Calculated properties

With r²SCAN+U+rVV10, we obtain for the lithium cobalt oxide LiCo$_{2}$O$_{4}$ [No. 15] a total magnetic moment per atom of 0.0 Bohr magnetons per atom.

With r²SCAN+rVV10, we obtain for Na$_{3}$BP$_{2}$ [No. 167] a total magnetic moment per atom of 0.0 Bohr magnetons per atom.

Calculations on the rubidium rhodium hydride Rb$_{3}$RhH$_{6}$ [No. 225] with DFT (r2SCAN) yield a total magnetic moment per atom of 0.0 Bohr magnetons per atom.

Calculations on the lithium copper titanium sulfide LiCu$_{3}$TiS$_{4}$ [No. 215] with r²SCAN+rVV10 yield a total magnetic moment per atom of 0.0 Bohr magnetons per atom.

With DFT-PBE, we obtain for the tungsten carbide WC [No. 51] a total magnetic moment per atom of 0.0 Bohr magnetons per atom.

With DFT (r2SCAN), we obtain for the Pt-Cd compound PtCd$_{4}$ [No. 229] a total magnetic moment per atom of 0.0 Bohr magnetons per atom.

Calculations on SiSeS [No. 24] with DFT (r2SCAN) yield a total magnetic moment per atom of 0.0 Bohr magnetons per atom.

Calculations on the lithium lutetium oxide Li$_{3}$LuO$_{3}$ [No. 162] with hybrid DFT (HSE06) yield a total magnetic moment per atom of 0.0 Bohr magnetons per atom.

Calculations on the actinium manganese oxide Ac$_{2}$MnO$_{4}$ [No. 139] with r²SCAN+rVV10 yield a total magnetic moment per atom of 0.0 Bohr magnetons per atom.

Calculations on the calcium hafnium titanium nitride CaHf$_{2}$TiN$_{4}$ [No. 166] with DFT (r2SCAN) yield a total magnetic moment per atom of 0.0 Bohr magnetons per atom.

Calculations on K2LiLaBi2 [P-4m2] with r²SCAN+rVV10 yield a total magnetic moment per atom of 0.0 Bohr magnetons per atom.

With r²SCAN+rVV10, we obtain for Tl4SrV2O8 [C2] a total magnetic moment per atom of 0.0 Bohr magnetons per atom.